Calculated properties

monoclinic intermetallic RuRhPt6 [C2/m, monoclinic]
functional: r2SCAN
Ru 4d PDOS per atom integrated over occupied states: 7.1
occupied Ru 4d band center relative to the Fermi level: -2.95 eV
Rh 4d PDOS per atom integrated over occupied states: 8.2
occupied Rh 4d band center relative to the Fermi level: -2.64 eV
Pt 5d PDOS per atom integrated over occupied states: 8.9
occupied Pt 5d band center relative to the Fermi level: -3.67 eV

rhombohedral Ir3Te2Se6 [R-3, rhombohedral]
functional: r2SCAN
Se 4p PDOS per atom integrated over occupied states: 4.2
occupied Se 4p band center relative to the Fermi level: -4.47 eV

CsRbSnSe2S [C2/m]
functional: r2SCAN+rVV10
Cs 5p PDOS per atom integrated over occupied states: 6.0
DOS-weighted average of E − E_VBM over occupied Cs 5p states: -7.57 eV
Rb 4p PDOS per atom integrated over occupied states: 6.0
DOS-weighted average of E − E_VBM over occupied Rb 4p states: -10.07 eV
Sn 5s PDOS per atom integrated over occupied states: 1.2
DOS-weighted average of E − E_VBM over occupied Sn 5s states: -7.67 eV

BaCaInGa [F-43m]
functional: r2SCAN
Ga 4s PDOS per atom integrated over occupied states: 1.7
occupied Ga 4s band center relative to the Fermi level: -5.59 eV
Ga 4p PDOS per atom integrated over occupied states: 2.6
occupied Ga 4p band center relative to the Fermi level: -1.20 eV

rhombohedral CsTl2AcCl6 (cesium thallium actinium chloride) [R3, rhombohedral]
functional: r2SCAN+rVV10
Cs 5p PDOS per atom integrated over occupied states: 6.0
DOS-weighted average of E − E_VBM over occupied Cs 5p states: -6.51 eV
Tl 6s PDOS per atom integrated over occupied states: 1.9
DOS-weighted average of E − E_VBM over occupied Tl 6s states: -2.82 eV
Tl 6p PDOS per atom integrated over occupied states: 0.7
Ac 6d PDOS per atom integrated over occupied states: 1.5

trigonal intermetallic Hg2Tl7 [P-3m1, trigonal]
functional: r2SCAN
Hg 5d PDOS per atom integrated over occupied states: 9.9
occupied Hg 5d band center relative to the Fermi level: -7.28 eV
Tl 6s PDOS per atom integrated over occupied states: 1.6
occupied Tl 6s band center relative to the Fermi level: -5.77 eV
Tl 6p PDOS per atom integrated over occupied states: 1.6
occupied Tl 6p band center relative to the Fermi level: -3.21 eV

rhombohedral intermetallic SrYMg2Ni8 [R3m, rhombohedral]
functional: r2SCAN
Y 4d PDOS per atom integrated over occupied states: 2.7
occupied Y 4d band center relative to the Fermi level: -2.53 eV
Ni 3d PDOS per atom integrated over occupied states: 8.9
occupied Ni 3d band center relative to the Fermi level: -1.71 eV

FeCo2Ni [P4/mmm]
functional: r2SCAN
Fe 3d PDOS per atom integrated over occupied states: 6.7
occupied Fe 3d band center relative to the Fermi level: -3.16 eV
Co 3d PDOS per atom integrated over occupied states: 7.8
occupied Co 3d band center relative to the Fermi level: -2.72 eV
Ni 3d PDOS per atom integrated over occupied states: 8.8
occupied Ni 3d band center relative to the Fermi level: -2.26 eV

trigonal K2Tl12O7 (potassium thallium oxide) [P-3, trigonal]
functional: r2SCAN+rVV10
K 3p PDOS per atom integrated over occupied states: 5.9
DOS-weighted average of E − E_VBM over occupied K 3p states: -13.71 eV
Tl 6s PDOS per atom integrated over occupied states: 1.6
DOS-weighted average of E − E_VBM over occupied Tl 6s states: -4.33 eV
Tl 6p PDOS per atom integrated over occupied states: 1.0
DOS-weighted average of E − E_VBM over occupied Tl 6p states: -2.96 eV

LiInSnO4 [Imma]
functional: r2SCAN
Sn 5p PDOS per atom integrated over occupied states: 0.9
DOS-weighted average of E − E_VBM over occupied Sn 5p states: -3.23 eV
O 2p PDOS per atom integrated over occupied states: 5.0
DOS-weighted average of E − E_VBM over occupied O 2p states: -1.83 eV

tetragonal BaSr3Ti4O12 (barium strontium titanium oxide) [P4/mmm, tetragonal]
functional: r2SCAN
Ba 5p PDOS per atom integrated over occupied states: 5.9
DOS-weighted average of E − E_VBM over occupied Ba 5p states: -10.13 eV
Ti 3d PDOS per atom integrated over occupied states: 2.0
DOS-weighted average of E − E_VBM over occupied Ti 3d states: -3.30 eV
O 2p PDOS per atom integrated over occupied states: 5.1
DOS-weighted average of E − E_VBM over occupied O 2p states: -2.23 eV

monoclinic intermetallic V2Co3Pt4 [C2/m, monoclinic]
functional: r2SCAN
V 3d PDOS per atom integrated over occupied states: 3.9
occupied V 3d band center relative to the Fermi level: -2.34 eV
Co 3d PDOS per atom integrated over occupied states: 7.7
occupied Co 3d band center relative to the Fermi level: -2.68 eV
Pt 5d PDOS per atom integrated over occupied states: 8.9
occupied Pt 5d band center relative to the Fermi level: -4.22 eV

Fe3Ga4 [C2/m]
functional: r2SCAN
Fe 3d PDOS per atom integrated over occupied states: 6.8
occupied Fe 3d band center relative to the Fermi level: -2.62 eV
Ga 4s PDOS per atom integrated over occupied states: 1.1
occupied Ga 4s band center relative to the Fermi level: -6.79 eV
Ga 4p PDOS per atom integrated over occupied states: 2.3
occupied Ga 4p band center relative to the Fermi level: -4.11 eV

cubic BaGeSi [P213, cubic]
functional: r2SCAN
Si 3p PDOS per atom integrated over occupied states: 3.2
DOS-weighted average of E − E_VBM over occupied Si 3p states: -3.13 eV

cubic CeSb (cerium antimonide) [Fm-3m, cubic]
functional: r2SCAN+rVV10
Ce 5d PDOS per atom integrated over occupied states: 1.9
occupied Ce 4f band center relative to the Fermi level: -0.16 eV
Sb 5s PDOS per atom integrated over occupied states: 1.5
occupied Sb 5s band center relative to the Fermi level: -8.57 eV
Sb 5p PDOS per atom integrated over occupied states: 3.7

TiIr [Amm2]
functional: r2SCAN
Ti 3d PDOS per atom integrated over occupied states: 2.8
occupied Ti 3d band center relative to the Fermi level: -2.78 eV
Ir 5d PDOS per atom integrated over occupied states: 8.0
occupied Ir 5d band center relative to the Fermi level: -3.57 eV

hexagonal intermetallic Ti5ZnAl3 [P63/mcm, hexagonal]
functional: r2SCAN
Ti 3d PDOS per atom integrated over occupied states: 3.0
occupied Ti 3d band center relative to the Fermi level: -1.27 eV
Zn 3d PDOS per atom integrated over occupied states: 9.9
occupied Zn 3d band center relative to the Fermi level: -7.39 eV
Al 3p PDOS per atom integrated over occupied states: 2.6
occupied Al 3p band center relative to the Fermi level: -2.31 eV

C10H16N6NiO6 [P21/c]
functional: r2SCAN+rVV10
Ni 3d PDOS per atom integrated over occupied states: 8.3
DOS-weighted average of E − E_VBM over occupied Ni 3d states: -2.14 eV
C 2p PDOS per atom integrated over occupied states: 2.4
DOS-weighted average of E − E_VBM over occupied C 2p states: -6.12 eV
O 2p PDOS per atom integrated over occupied states: 4.3
DOS-weighted average of E − E_VBM over occupied O 2p states: -5.19 eV

monoclinic Ba3V4P6O24 [P21, monoclinic]
functional: r2SCAN+U
Ba 5p PDOS per atom integrated over occupied states: 6.0
DOS-weighted average of E − E_VBM over occupied Ba 5p states: -12.41 eV
V 3d PDOS per atom integrated over occupied states: 3.0
DOS-weighted average of E − E_VBM over occupied V 3d states: -2.41 eV
P 3p PDOS per atom integrated over occupied states: 1.0
DOS-weighted average of E − E_VBM over occupied P 3p states: -6.73 eV

Ca4HgCdPb2 [R-3m]
functional: r2SCAN
Pb 6p PDOS per atom integrated over occupied states: 4.2
occupied Pb 6p band center relative to the Fermi level: -1.87 eV

cubic Ba2LuNpO6 (barium lutetium neptunium oxide) [Fm-3m, cubic]
functional: r2SCAN+U
Np 6d PDOS per atom integrated over occupied states: 1.6
DOS-weighted average of E − E_VBM over occupied Np 6d states: -4.21 eV
Np 5f PDOS per atom integrated over occupied states: 3.6
DOS-weighted average of E − E_VBM over occupied Np 5f states: -1.90 eV
O 2p PDOS per atom integrated over occupied states: 4.9
DOS-weighted average of E − E_VBM over occupied O 2p states: -3.21 eV

orthorhombic Y5Si4 (yttrium silicide) [Pnma, orthorhombic]
functional: r2SCAN
Y 4d PDOS per atom integrated over occupied states: 2.1
occupied Y 4d band center relative to the Fermi level: -2.15 eV
Si 3p PDOS per atom integrated over occupied states: 3.1
occupied Si 3p band center relative to the Fermi level: -2.54 eV

C11H9F2N3O2 [P21]
functional: r2SCAN+rVV10
N 2p PDOS per atom integrated over occupied states: 3.1
DOS-weighted average of E − E_VBM over occupied N 2p states: -4.12 eV
F 2p PDOS per atom integrated over occupied states: 5.3
DOS-weighted average of E − E_VBM over occupied F 2p states: -5.47 eV

YCuPO [P4/nmm]
functional: r2SCAN
Y 4d PDOS per atom integrated over occupied states: 1.4
occupied Y 4d band center relative to the Fermi level: -4.23 eV
Cu 3d PDOS per atom integrated over occupied states: 9.6
occupied Cu 3d band center relative to the Fermi level: -3.48 eV
P 3p PDOS per atom integrated over occupied states: 4.1
occupied P 3p band center relative to the Fermi level: -3.21 eV

tetragonal intermetallic Zr6AgAu [I4/mmm, tetragonal]
functional: r2SCAN
Zr 4d PDOS per atom integrated over occupied states: 3.1
occupied Zr 4d band center relative to the Fermi level: -1.45 eV
Ag 4d PDOS per atom integrated over occupied states: 9.7
occupied Ag 4d band center relative to the Fermi level: -5.46 eV
Au 5d PDOS per atom integrated over occupied states: 9.6
occupied Au 5d band center relative to the Fermi level: -5.20 eV

orthorhombic intermetallic TaCu [Pmmn, orthorhombic]
functional: r2SCAN
Ta 5d PDOS per atom integrated over occupied states: 4.1
occupied Ta 5d band center relative to the Fermi level: -2.49 eV
Cu 3d PDOS per atom integrated over occupied states: 9.6
occupied Cu 3d band center relative to the Fermi level: -3.66 eV

monoclinic SrZn2Cl6 (strontium zinc chloride) [C2/c, monoclinic]
functional: r2SCAN+rVV10
Zn 3d PDOS per atom integrated over occupied states: 10
DOS-weighted average of E − E_VBM over occupied Zn 3d states: -5.15 eV
Cl 3p PDOS per atom integrated over occupied states: 5.7
DOS-weighted average of E − E_VBM over occupied Cl 3p states: -1.62 eV

hexagonal TiRh3Ge2 (titanium rhodium germanide) [P63/mmc, hexagonal]
functional: r2SCAN
Ge 4p PDOS per atom integrated over occupied states: 2.8
occupied Ge 4p band center relative to the Fermi level: -4.39 eV

cubic intermetallic SrLaAuIn [F-43m, cubic]
functional: r2SCAN
In 5s PDOS per atom integrated over occupied states: 1.4
occupied In 5s band center relative to the Fermi level: -5.24 eV
In 5p PDOS per atom integrated over occupied states: 2.6
occupied In 5p band center relative to the Fermi level: -1.09 eV

MgZnTe2 [Cm]
functional: r2SCAN+rVV10
Zn 3d PDOS per atom integrated over occupied states: 10
DOS-weighted average of E − E_VBM over occupied Zn 3d states: -6.56 eV
Te 5s PDOS per atom integrated over occupied states: 1.9
DOS-weighted average of E − E_VBM over occupied Te 5s states: -10.56 eV
Te 5p PDOS per atom integrated over occupied states: 5.2
DOS-weighted average of E − E_VBM over occupied Te 5p states: -1.91 eV

cubic Rh5IrS8 (rhodium iridium sulfide) [F-43m, cubic]
functional: r2SCAN
Rh 4d PDOS per atom integrated over occupied states: 7.9
occupied Rh 4d band center relative to the Fermi level: -2.97 eV
Ir 5d PDOS per atom integrated over occupied states: 7.7
occupied Ir 5d band center relative to the Fermi level: -3.30 eV
S 3p PDOS per atom integrated over occupied states: 4.3
occupied S 3p band center relative to the Fermi level: -4.75 eV

monoclinic BaAgC2O6 [C2/c, monoclinic]
functional: r2SCAN
Ag 4d PDOS per atom integrated over occupied states: 9.5
DOS-weighted average of E − E_VBM over occupied Ag 4d states: -2.63 eV
Ba 5p PDOS per atom integrated over occupied states: 6.0
DOS-weighted average of E − E_VBM over occupied Ba 5p states: -10.58 eV
C 2p PDOS per atom integrated over occupied states: 1.4
DOS-weighted average of E − E_VBM over occupied C 2p states: -6.18 eV